First-principles data

| compound | space group | system | theory | remark | result | experimental value |
|---|---|---|---|---|---|---|
| Ce4S10U | I4/m | - | r2SCAN | - | effective mass of conduction electrons within the a–b plane 23 mₑ; electron effective mass along c 19 mₑ | - |
| LaOS | Cmce | conduction-band electrons | HSE06+SOC | - | Seebeck coefficient (1e+18 cm⁻³ doping, 300 K) -678 μV K⁻¹; Seebeck coefficient (1e+19 cm⁻³ doping, 300 K) -480 μV K⁻¹; Seebeck coefficient (1e+20 cm⁻³ doping, 300 K) -287 μV K⁻¹; Seebeck coefficient (1e+21 cm⁻³ doping, 300 K) -116 μV K⁻¹ | - |
| Br8PaSrTl2 | P2/m | - | r2SCAN+rVV10 | - | n(Tl 6s) per atom summed over filled states 2.0; thallium 6s band centre (filled states only, valence band top at zero) -4.66 eV; n(Tl 6p) per atom summed over filled states 0.8; n(Pa 6d) per atom summed over filled states 2.2; n(Pa 5f) per atom summed over filled states 1.8; protactinium 5f band centre (filled states only, valence band top at zero) -1.26 eV | - |
| perovskite lanthanum titanium trioxide | Pnma | - | r2SCAN | - | calculated band gap Eg 0.0 eV | band gap 0.2 eV (orthorhombic perovskite, Pbnm) |
| N2Nb2TiV | Imm2 | cell parameters taken from TiVMo2N2 | PBEsol | - | density of states within about 0.2 eV of the Fermi energy 0.752 states/eV per atom; intraband plasma frequency ωp (isotropic average) 3.788 eV; bulk resistivity × MFP, directional mean 10.88 10⁻¹⁶ Ω m² | - |
| TiZrSnC | P63mc | - | MACE-MPA-0 (machine-learned potential) | - | elastic stiffness coefficient c44 73.80 GPa; Poisson's ratio νH in the Hill approximation 0.266; aggregate compressional wave velocity VP 6.000 km/s; isotropic aggregate VS 3.388 km/s; Debye temperature from elastic constants 440.5 K | - |
| GeMnRhTi | F-43m | - | BEEF-vdW | doubtful: the gap is so narrow that the bands may be inverted | CBM effective mass 1.56 mₑ | - |
| cubanite (CuFe2S3) | Pnma | - | LAK | - | calculated minimum direct energy gap 0.99 eV | - |
| AuGeSiP3 | Cm | - | HSE06 | - | calculated SOC-corrected band gap 0.00 eV | - |
| Mo5Nb3 | Im-3m | - | r2SCAN, with independent particles | - | k_film(193 nm) 3.15; film refractive index at 193 nm 0.94; layer thickness d (OD = 3, λ = 193 nm) 35 nm | - |
| Mg3Sn7 | C2/m | - | r2SCAN | - | shortest Mg–Sn distance 3.14 Å; first-neighbor distance r(Sn–Sn) 3.19 Å | - |
| Cu2S4Ta | P-42m | - | r2SCAN+rVV10 | - | real part ε1 of the complex permittivity for 633 nm light 5.7; imaginary part of the dielectric function at 633 nm 2.0 | - |
| Cr2B (dichromium boride) | I4/mcm | ε_biax = +2% in the (001) plane | r2SCAN | - | a 5.211 Å; c 4.180 Å; mass per unit volume 6.718 g cm⁻³; average nearest-neighbor distance 2.166 Å; shortest bond length from B to its first coordination sphere 2.090 Å; maximum first-shell bond length around boron 2.205 Å | unstrained Cr2B (CuAl2 type, I4/mcm): a = 5.18, c = 4.32 Å, density 6.53 g/cm³ (theoretical (X-ray) density) |
| CuPSe | Pnma | - | HSE06 | doubtful: it includes the strain energy of another functional's geometry | formation energy per atom -0.2 eV atom⁻¹ | - |
| O11Sr4Zr4 | P1 | - | r2SCAN | - | rms atomic displacement of strontium per Cartesian direction at 298 K 0.092 Å; rms atomic displacement of zirconium per Cartesian direction at 298 K 0.062 Å; rms atomic displacement of oxygen per Cartesian direction at 298 K 0.097 Å | - |
| HgNa2O2 | I4/mmm | T = 300 K | r2SCAN | - | median mean free path of heat-carrying phonons 25 nm; v_median of heat-carrying phonons 2.1 km/s; thermal-conductivity-weighted median phonon lifetime 12 ps | - |